First-principles data

r²SCAN run on Sc3HfCo4(011) surface (Pmmm), top layer half a plane of ScCo, then ScCo and HfCo finished: atom-projected moment m of the Sc atoms closest to the surface = 0.39 Bohr magnetons, atom-projected moment m of the Co atoms closest to the surface = 1.22 Bohr magnetons
PBEsol run on In2GaAsSb2 (P3m1) finished: frequency of the lowest Γ-point optical mode (negative values denote imaginary frequencies) = 24.04 cm^-1
r2SCAN+rVV10 run on amorphous Al65Nb35 oxide (remark: a learned potential made the glass) finished: density (d) = 3.942 g/cc, elastic modulus = 123.985 GPa, average number of nearest neighbors per cation = 5.087, average nearest-neighbor bond length = 1.884 Å, formation energy E_f = -3.058 eV/atom
r²SCAN run on Cs8Hf2Zr2Ti11GeO35Te (P1) finished: theoretical density = 4.41 g/cc, energy above the convex hull of competing phases = 39 meV per atom, energy of cohesion = 6.14 eV/atom
r2SCAN with HSE06 band edges run on sapphire (alumina), interstitial Cu (Cu_i), in the growth regime where the defect forms most readily finished: E_form at the VBM (q = +1) = 1.85 eV, E_form at the VBM (q = -1) = 16.32 eV, E_form at the VBM (q = -2) = 24.55 eV, E_form at the VBM (q = -3) = 33.49 eV
r²SCAN run on Fe3Co7 (C2/m) finished: theoretical density = 8.57 g/cc, energy above the convex hull of competing phases = 17 meV per atom, energy of cohesion = 4.82 eV/atom, Fermi-level density of states = 0.71 per eV per atom
PET-MAD-S 1.6 (machine-learned potential) run on Lu2C3N6 (R32), +2.25% isotropic strain within the (10-10) plane finished: elastic strain energy = 7.219 meV per atom, mean biaxial stress (tension positive) = 3.458 GPa
r²SCAN run on Li2O2 (P-6) finished: static relative permittivity = 9.2